Calculated properties

[PET-OMat-S (machine-learned potential)] Fe4MnNi3Pt2 (Pm): volume of the unit cell (Z = 1) = 125.8 Å³